DFT results

compound, symmetry, theory, result
La2MgIn2, C2/m, r²SCAN, 11 component of the elastic stiffness tensor in Voigt notation 65.5 GPa; 12 component of the elastic stiffness tensor in Voigt notation 40.7 GPa; 13 component of the elastic stiffness tensor in Voigt notation 28.3 GPa; 22 component of the elastic stiffness tensor in Voigt notation 87.7 GPa; 23 component of the elastic stiffness tensor in Voigt notation 29.4 GPa; 33 component of the elastic stiffness tensor in Voigt notation 89.4 GPa
C2H10F10N2Np2, C2/c, HSE, calculated bandgap 3.82 eV
SnAs (tin arsenide), I4mm, r²SCAN+rVV10, 11 component of the elastic stiffness tensor in Voigt notation 154 GPa; 12 component of the elastic stiffness tensor in Voigt notation 55.2 GPa; 13 component of the elastic stiffness tensor in Voigt notation 23.8 GPa; 33 component of the elastic stiffness tensor in Voigt notation 77.8 GPa; 44 component of the elastic stiffness tensor in Voigt notation 20.6 GPa; 66 component of the elastic stiffness tensor in Voigt notation 66.2 GPa
Cd2SnHg3Te6, Cm, PET-OMAD-S (machine-learned potential), GH 17.85 GPa; polycrystalline Young's modulus (Hill) 47.74 GPa; ν (Hill average) 0.337; polycrystalline longitudinal sound velocity 2.908 km s⁻¹; polycrystalline transverse sound velocity 1.442 km s⁻¹; Debye temperature derived from elastic moduli 159.5 K
Nb₃SrBa₄O₁₂, Im3̄m, r²SCAN, interband contribution to ε2 at 0.5 eV 0.10; interband contribution to ε2 at 0.75 eV 0.00; interband contribution to ε2 at 1 eV 0.20; interband contribution to ε2 at 1.25 eV 1.5; interband contribution to ε2 at 1.5 eV 1.0; interband contribution to ε2 at 2 eV 0.01
C14 Ru₂Lu, -, r²SCAN, 11 component of the elastic stiffness tensor in Voigt notation 264 GPa; 12 component of the elastic stiffness tensor in Voigt notation 173 GPa; 13 component of the elastic stiffness tensor in Voigt notation 148 GPa; 33 component of the elastic stiffness tensor in Voigt notation 250 GPa; 44 component of the elastic stiffness tensor in Voigt notation 49.0 GPa
Ba3Bi2Se6, C2/m, r²SCAN + spin-orbit coupling, magnitude of the valence-band spin splitting 0.00 meV; VB spin-splitting coefficient α 0.00 eV Å; spin splitting ΔCB 0.00 meV; spin-splitting parameter α of the conduction band 0.00 eV Å
V₃NaO₆, P6₃/m, r²SCAN, volume per atom 10.5 Å³ per atom